{"compound": "Nb12InSn3", "space_group": "Pmmm", "method": "r²SCAN", "net magnetic moment [μB/atom]": 0.14}
{"compound": "copper divanadate (Cu₂V₂O₇)", "space_group": "C2/c", "method": "r²SCAN+U", "net magnetic moment [μB/atom]": 0.00}
{"compound": "Ta₃Ru₈Al₅", "space_group": "Pm-3m", "method": "r²SCAN", "net magnetic moment [μB/atom]": 0.00}
{"compound": "Pb2CoTeO6", "space_group": "R-3", "system": "+3.6% uniaxial strain along [0001]", "method": "GGA-PBEsol", "net magnetic moment [μB/atom]": 0.30}
{"compound": "Fe₉Ti₇O₂₄", "space_group": "P1", "method": "r²SCAN+U", "net magnetic moment [μB/atom]": 0.70}
{"compound": "Y₂TiInN", "space_group": "P4/mmm", "method": "r²SCAN+SOC", "net magnetic moment [μB/atom]": 0.36}
{"compound": "InUF₆", "space_group": "Fm-3m", "method": "r²SCAN+U", "net magnetic moment [μB/atom]": 0.00}
{"compound": "Rb₂VAs₂", "space_group": "Ibam", "method": "r²SCAN+rVV10", "net magnetic moment [μB/atom]": 0.00}
{"compound": "Ca3Au4(BF4)2F24", "space_group": "P3", "method": "r²SCAN+rVV10", "net magnetic moment [μB/atom]": 0.00}
{"compound": "ZnGeP2", "space_group": "P-4m2", "method": "r²SCAN", "net magnetic moment [μB/atom]": 0.00}
{"compound": "ScTi3Mn4", "space_group": "Im-3m", "method": "r²SCAN", "net magnetic moment [μB/atom]": 0.94}
{"compound": "TaNbS4", "space_group": "Pm", "method": "r²SCAN+rVV10", "net magnetic moment [μB/atom]": 0.00}
{"compound": "KAgBi₂O₄", "space_group": "C2/m", "method": "r²SCAN+rVV10", "net magnetic moment [μB/atom]": 0.00}
{"compound": "Ba₄TiO₆", "space_group": "I4/mmm", "method": "r²SCAN", "net magnetic moment [μB/atom]": 0.00}
{"compound": "RhCo₃Ni₂", "space_group": "P3m1", "system": "(11-20) face, slab thickness = 5.1 Å", "method": "vdW-DF-C09", "net magnetic moment [μB/atom]": 1.24}